Simulation summary

| crystal | symmetry | case | functional | result |
|---|---|---|---|---|
| Ca4SbPO | I4mm | electrons | r2SCAN with spin–orbit coupling | maximum PF/τ at 300 K 2.9 ×10¹⁰ W/(m K² s); maximum PF/τ at 900 K 17 ×10¹⁰ W/(m K² s) |
| Ag2SnSiTe4 | #42 | - | r2SCAN+rVV10 shifted to the HSE06 gap | a-axis refractive index at 589 nm 3.36; refractive index at 589 nm for light polarized along b 2.44; c-axis refractive index at 589 nm 3.60 |
| C15 TiCo2 | - | As_Ti defect, sublattice concentration 1/8 | DFT-r2SCAN | cell length a 6.684 Å; relative change in volume per atom 4.927 % |
| KTlPdClBr3 | #6 | - | DFT (LDA) | mixing enthalpy with respect to Amm2 Tl2PdClBr3 and Amm2 K2PdClBr3 2.117 meV per atom |
| LaP6N12H4 | Aem2 | - | DFT-HSE06 | theoretical band gap 1.1 eV |
| Sr3Ga2S6 | #15 | - | r2SCAN shifted to the HSE06 gap | n(589 nm) at 4° from c 2.22; refractive index at 589 nm for light polarized along b 2.26; refractive index at 589 nm nearly normal to the bc plane 2.29 |
| NbICl3 | #71 | - | r2SCAN+rVV10 | d_NN(Nb–Cl) 2.32 Å; d_NN(Nb–I) 2.75 Å |
| Sr3Ni6As4P2 | #71 | - | DFT-r2SCAN | ⟨q_Bader⟩(Sr) 1.40 e; ⟨q_Bader⟩(Ni) 0.00 e; ⟨q_Bader⟩(As) -0.74 e; ⟨q_Bader⟩(P) -0.62 e |
| Y3Mg3PdCuAu | #174 | - | DFT-r2SCAN | average Bader volume of Y 17.5 Å3; average Bader volume of Mg 8.7 Å3; average Bader volume of Pd 38.2 Å3; average Bader volume of Cu 39.8 Å3; average Bader volume of Au 40.1 Å3 |
| Sc3BSb | #221 | - | DFT-r2SCAN | Sc-3d N(E_F) per eV per Sc atom 0.77; B-2p N(E_F) per eV per B atom 0.049; Sb-5s N(E_F) per eV per Sb atom 0.002; Sb-5p N(E_F) per eV per Sb atom 0.014 |
| Mg2ZnCdPt2O8 | Imm2 | - | DFT-PBEsol | bulk modulus 146 GPa |
| SrCa4Sn15 | P4/mmm | - | DFT-r2SCAN | plasma frequency 4.58 eV; root-mean-square Fermi velocity 9.04 ×10⁵ m/s; product of resistivity and mean free path 22.9 ×10⁻¹⁶ Ω m²; minimum plasma frequency 4.52 eV; largest principal value of ω_p 4.62 eV; resistivity × MFP along the best axis 22.5 ×10⁻¹⁶ Ω m² |
| Y6PbGeC2 | #225 | - | DFT (LDA) | D(E) averaged from about 0.4 eV below to about 0.4 eV above E_F 0.447 states/eV per atom |
| La2Pt4Zn3Al | #115 | - | DFT-r2SCAN | plasma frequency 4.18 eV; root-mean-square Fermi velocity 5.28 ×10⁵ m/s; product of resistivity and mean free path 15.4 ×10⁻¹⁶ Ω m²; minimum plasma frequency 3.45 eV; largest principal value of ω_p 4.50 eV; resistivity × MFP along the best axis 13.2 ×10⁻¹⁶ Ω m² |
| LiO2 (lithium superoxide) | #61 | - | DFT-r2SCAN | elastic stiffness constant C11 95.4 GPa; elastic stiffness constant C12 13.0 GPa; elastic stiffness constant C13 46.9 GPa; elastic stiffness constant C22 133 GPa; elastic stiffness constant C23 32.6 GPa; elastic stiffness constant C33 107 GPa |
| CeRhH | Cmc21 | - | DFT-r2SCAN | energy above the ground-state hull 53 meV per atom; energy of cohesion 4.59 eV atom⁻¹; crystallographic density D_x 7.97 g/cm³ |